DFT results

Pd-Pt-Sn compound Pd2PtSn8 (P-1, triclinic); r2SCAN meta-GGA; worst-axis ρ_0λ: 24.9 ×10⁻¹⁶ Ω m²
Sc-Ag-In compound Sc3Ag2In (P4/mmm, tetragonal); r2SCAN meta-GGA; worst-axis ρ_0λ: 16.2 ×10⁻¹⁶ Ω m²
Co-Rh-Pt compound Co4RhPt3 (C2/m, monoclinic); r2SCAN meta-GGA; worst-axis ρ_0λ: 18.6 ×10⁻¹⁶ Ω m²; current spin polarisation P: 41 %
In-Sn-Bi compound In2SnBi (P4mm, tetragonal); r2SCAN+rVV10; worst-axis ρ_0λ: 13.4 ×10⁻¹⁶ Ω m²